DFT results

Calculations on the (110) surface plane of Zn2Rh4Sr3 [C2/m, no. 12] (8.0 Å film) with MS-PBEl (remark: doubtful: it includes the strain energy of another functional's geometry) yield a surface energy of 0.98 J/m2.

Calculations on CuS [P63mc] (-2.4% biaxial strain in the (0001) plane) with r2SCAN yield a lattice constant a of 3.548 Å, a lattice constant c of 24.74 Å, a density of 4.709 g/cm³, a mean distance to the nearest neighbour of 2.223 Å, a shortest distance from S to its first shell of neighbours of 2.219 Å and a longest distance from S to its first shell of neighbours of 2.231 Å. Experimentally, unstrained CuS (hexagonal, P63/mmc) has a density of 4.6 g/cm³ (298 K).

With HISS, we obtain for CuCo5 [P-6m2, no. 187] a calculated band gap of 0.00 eV.

Calculations on the (100) surface of Cd2SnGeAs4 [I-42m] (14.7 Å film) with HSE06 yield a surface electron affinity of 4.78 eV.

Calculations on ScMgNi10 [Pmmm] with r²SCAN with spin–orbit coupling yield an orbital moments (spins along c, Sc) of -0.003 μB.

Calculations on Mn2TiGa [Fm-3m] with r2SCAN yield a states at the Fermi level of 0.69 per eV per atom.

With r²SCAN with HSE06's shift, we obtain for glassy Ge0.62Nb0.26Hf0.12O2.13 (remark: a learned potential made the glass) a calculated Tauc gap of 4.674 eV and a refractive index at 633 nm of 1.840.

Calculations on V3(PO4)4 [P21/c] with r²SCAN+U yield a magnetisation of 0.12 T.

Calculations on the (001) surface plane of Co2ErSi2 [I4/mmm, no. 139] (outermost layer half a layer of Er, subsurface Si) with r2SCAN yield a work function of 2.86 eV.

Calculations on SnZrO4 [C2/c, no. 15] with HSE06 yield a calculated band gap of 5.08 eV.

With r2SCAN, we obtain for CuNi8 [I4/mmm, no. 139] a net magnetic moment of 0.63 μB/atom.

Calculations on the (110) surface plane of TaH2 [Fm-3m, no. 225] (outermost layer half a layer of TaH2, subsurface TaH2) with r2SCAN yield an outer atoms move out from slab middle (H) of 0.03 Å and an outer atoms move out from slab middle (Ta) of -0.39 Å.

Calculations on Y on Sb's site in orthorhombic Sb2Se3 [Pnma] (site 4c at 0.03 0.25 0.17, in the growth that favours it most) with r²SCAN+rVV10 with HSE06 band edges (remark: further charges may be stable) yield a formation energy with Fermi level in mid gap of 0.22 eV.

Calculations on WPtBaO6 [P312, no. 149] with G0W0+BSE yield an energy of the lowest bright exciton of 3.161 eV and a refractive index at 589 nm with excitons of 2.281.

Calculations on Fm-3m PbF2(110) on I-42d CuInSe2(110) with r²SCAN+rVV10 yield a work of separation of 0.582 J/m², a shortest distance across of 2.12 Å and an interface dipole of -0.995 eV.

Calculations on Ga2InBa [Pnma, no. 62] with r2SCAN yield a permittivity at 633 nm (ε1) of 0.12 and a permittivity at 633 nm (ε2) of 27.

With r2SCAN, we obtain for In2Zn2Mg3 [C2/m, no. 12] a plasma frequency of 7.39 eV, a rms Fermi velocity of 12.0 ×10⁵ m/s, a resistivity times mean free path of 11.3 ×10⁻¹⁶ Ω m², a lowest plasma frequency of 6.65 eV, a highest plasma frequency of 7.75 eV and a resistivity times mean free path along best axis of 10.5 ×10⁻¹⁶ Ω m².

Calculations on p-type carriers in AgBS2 [I-42d, no. 122] with r²SCAN with spin–orbit coupling yield a Seebeck coefficient at 300 K (doping 1e+18 per cm³) of 664 μV/K, a Seebeck coefficient at 300 K (doping 1e+19 per cm³) of 466 μV/K, a Seebeck coefficient at 300 K (doping 1e+20 per cm³) of 274 μV/K and a Seebeck coefficient at 300 K (doping 1e+21 per cm³) of 111 μV/K.

With r2SCAN, we obtain for CuPt6Nb [P4/mmm, no. 123] a unscreened plasma energy of free electrons of 4.34 eV, a least unscreened plasma energy over polarisations of 3.89 eV, a sunlight absorbed by an opaque piece of 35 %, a daylight through a 10 nm film of 8 %, a width of hyperbolic range of 0.00 eV and a mean interband ε2 from 800 to 2500 nm of 46.

With r2SCAN, we obtain for CuRh4Mg5 [P4/mmm, no. 123] an interband ε2 (3 eV) of 7.7 and an interband ε2 (5 eV) of 5.0.

Calculations on the (10-11) surface plane of 6H-SiC [P6_3mc, no. 186] with r2SCAN (remark: may be polar) yield a surface energy of 3.50 J/m2. Measurements on SiC (phase not stated) find a mean surface energy of 2.8 J/m² (ceramic).

With r²SCAN with spin–orbit coupling, we obtain for CoFe2Ge [P4/mmm, no. 123] an orbital moments (spins along c, Co) of 0.074 μB and an orbital moments (spins along a, Co) of 0.071 μB.

Calculations on the (121) surface of BeHgSi2As4 [I-4] with r2SCAN yield a surface energy of 0.70 J/m2.

Calculations on PdSeO3 [C2/m, no. 12] with r²SCAN+rVV10 (remark: without LO-TO splitting) yield a highest zone-center phonon frequency of 810 cm-1.

With HSE06, we obtain for RbNiO6I [P312] (at 3 GPa) a calculated band gap of 3.30 eV.

Calculations on WLa2O6 [P2_12_12_1, no. 19] with r²SCAN shifted to the HSE06 gap yield an onset of direct absorption at 1 per μm of 4.92 eV, a calculated onset above band gap of 0.21 eV, an onset of direct absorption at 10 per μm of 5.14 eV, a direct absorption at 589 nm of 0.00 per μm and an efficiency of an ideal solar cell 0.5 μm thick by direct absorption of 0.0 %.

Calculations on Nb12TlTe16 [Cm, no. 8] with r²SCAN+rVV10 yield a density of 7.63 g/cm³, an energy above competing phases of -1 meV/atom, a cohesive energy of 4.82 eV/atom and a states at Fermi level of 0.39 per eV per atom.

With r2SCAN, we obtain for a self-trapped hole in InGaN2 [I-42d] (remark: no self-trapped carrier was found) a trapping energy of 0.00 eV.

Calculations on Zr dissolved in Al at 600 K with r2SCAN yield a volume added per dissolved atom of 9.44 Å³.

With r²SCAN+rVV10, we obtain for Os(0001)/Y2SiO5(−111) (remark: this method failed a lab check: a work of adhesion's change between two substrates) a work of separation of 1.29 J/m², a work of adhesion (at most twice the metal's surface energy) of 1.29 J/m² and a contact angle of 130 degrees.

With r2SCAN, we obtain for Sr3(BO3)2 [R-3c] a mean electronic permittivity of 2.90, a mean static permittivity of 9.5, a mean polar phonon of 52 meV and a mean phonon of 55 meV.

With PBEsol with spin–orbit coupling, we obtain for PtAg3 [Pm-3m] a phonon energy below which half of the resistivity at 77 K lies of 12 meV.